r2SCAN predicts that Ca₃Ga₃SbSi₂O₁₄ (P321) has a density of states effective mass for electrons of 0.46 m_e, a conduction band effective density of states N_c at 300 K of 7.9e+18 per cm³, an energy separation to the next conduction band of 2.42 eV, a hole effective mass of 9.6 m_e, a valence band DOS mass of 18 m_e and a valence-band effective DOS at 300 K of 1.8e+21 per cm³.
r2SCAN gives BaNd₂CoS₅ (I4/mcm) a density of states effective mass for electrons of 2.1 m_e, a conduction band effective density of states N_c at 300 K of 7.7e+19 per cm³, an energy offset of the next same-spin conduction band of 0.41 eV, a hole effective mass of 1.7 m_e, a valence band DOS mass of 3.5 m_e and a valence-band effective DOS at 300 K of 1.6e+20 per cm³.
r2SCAN+U+rVV10 gives Ga₂VI₈ (C2/m) a density of states effective mass for electrons of 1.0 m_e, a conduction band effective density of states N_c at 300 K of 2.6e+19 per cm³, an energy offset of the next same-spin conduction band of 0.44 eV, a hole effective mass of 6.1 m_e, a valence band DOS mass of 4.8 m_e and a valence-band effective DOS at 300 K of 2.6e+20 per cm³.
r2SCAN+rVV10 predicts that Na₃Nd₂ErTe₆ (C2/m) has a density of states effective mass for electrons of 1.2 m_e, a conduction band effective density of states N_c at 300 K of 3.4e+19 per cm³, an energy separation to the next conduction band of 0.25 eV, a hole effective mass of 0.57 m_e, a valence band DOS mass of 1.1 m_e and a valence-band effective DOS at 300 K of 2.8e+19 per cm³.
r2SCAN gives LiHoW₂O₈ (P2/c) a density of states effective mass for electrons of 5.4 m_e, a conduction band effective density of states N_c at 300 K of 3.2e+20 per cm³, an energy separation to the next conduction band of 0.00 eV, a hole effective mass of 3.4 m_e, a valence band DOS mass of 4.1 m_e and a valence-band effective DOS at 300 K of 2.1e+20 per cm³.
r2SCAN+rVV10 predicts that Tl₂PdBr₂Cl₂ (Cmmm) has a density of states effective mass for electrons of 0.94 m_e, a conduction band effective density of states N_c at 300 K of 2.3e+19 per cm³, an energy separation to the next conduction band of 2.80 eV, a hole effective mass of 0.55 m_e, a valence band DOS mass of 0.54 m_e and a valence-band effective DOS at 300 K of 1e+19 per cm³.
r2SCAN+rVV10 predicts that C₆H₆N₂O₄S (P2₁) has a density of states effective mass for electrons of 10 m_e, a conduction band effective density of states N_c at 300 K of 8.3e+20 per cm³, an energy separation to the next conduction band of 0.00 eV, a hole effective mass of 8.5 m_e, a valence band DOS mass of 6.5 m_e and a valence-band effective DOS at 300 K of 4.2e+20 per cm³.
r2SCAN gives CuHfF₆ (Fm3̄m) a density of states effective mass for electrons of 2.3 m_e, a conduction band effective density of states N_c at 300 K of 9e+19 per cm³, an energy offset of the next same-spin conduction band of 4.27 eV, an exchange splitting between the conduction band minima of the two spin channels of 4.22 eV, a hole effective mass of 2.2 m_e and a valence band DOS mass of 6.2 m_e.
r2SCAN+rVV10 predicts that ordered Cs₁.₅Na₀.₅AgP (Pm) has a density of states effective mass for electrons of 0.48 m_e, a conduction band effective density of states N_c at 300 K of 8.5e+18 per cm³, an energy separation to the next conduction band of 0.40 eV, a hole effective mass of 3.3 m_e, a valence band DOS mass of 5.0 m_e and a valence-band effective DOS at 300 K of 2.8e+20 per cm³.
r2SCAN gives HfRuTe (F-43m) a density of states effective mass for electrons of 0.19 m_e, a conduction band effective density of states N_c at 300 K of 2.1e+18 per cm³, an energy separation to the next conduction band of 1.74 eV, a hole effective mass of 0.50 m_e, a valence band DOS mass of 2.0 m_e and a valence-band effective DOS at 300 K of 6.9e+19 per cm³.
r2SCAN gives Na₃Y₃PtO₈ (R3̄m) a density of states effective mass for electrons of 1.9 m_e, a conduction band effective density of states N_c at 300 K of 6.3e+19 per cm³, an energy separation to the next conduction band of 0.80 eV, a hole effective mass of 3.0 m_e, a valence band DOS mass of 8.6 m_e and a valence-band effective DOS at 300 K of 6.4e+20 per cm³.
r2SCAN predicts that Ca₃GaN₃ (P6₃/m) has a density of states effective mass for electrons of 0.27 m_e, a conduction band effective density of states N_c at 300 K of 3.6e+18 per cm³, an energy separation to the next conduction band of 1.19 eV, a hole effective mass of 1.7 m_e, a valence band DOS mass of 5.5 m_e and a valence-band effective DOS at 300 K of 3.2e+20 per cm³.
r2SCAN gives AgTeO₄ (Pca2₁) a density of states effective mass for electrons of 3.8 m_e, a conduction band effective density of states N_c at 300 K of 1.9e+20 per cm³, an energy offset of the next same-spin conduction band of 0.00 eV, a hole effective mass of 2.2 m_e, a valence band DOS mass of 2.3 m_e and a valence-band effective DOS at 300 K of 8.8e+19 per cm³.
r2SCAN+rVV10 predicts that ordered GdI₀.₅Cl₂.₅ (Pm) has a density of states effective mass for electrons of 24 m_e, a conduction band effective density of states N_c at 300 K of 2.9e+21 per cm³, an energy offset of the next same-spin conduction band of 0.02 eV, an exchange splitting between the conduction band minima of the two spin channels of 0.62 eV, a hole effective mass of 1.4 m_e and a valence band DOS mass of 3.9 m_e.
r2SCAN gives AgCuZrSe₃ (P2₁/m) a density of states effective mass for electrons of 0.93 m_e, a conduction band effective density of states N_c at 300 K of 2.3e+19 per cm³, an energy separation to the next conduction band of 0.18 eV, a hole effective mass of 0.46 m_e, a valence band DOS mass of 0.88 m_e and a valence-band effective DOS at 300 K of 2.1e+19 per cm³.
r2SCAN+U gives LiMn₂O₂(SO₄)₂ (P1) a density of states effective mass for electrons of 4.5 m_e, a conduction band effective density of states N_c at 300 K of 2.4e+20 per cm³, an energy offset of the next same-spin conduction band of 1.68 eV, a hole effective mass of 3.4 m_e, a valence band DOS mass of 6.9 m_e and a valence-band effective DOS at 300 K of 4.6e+20 per cm³.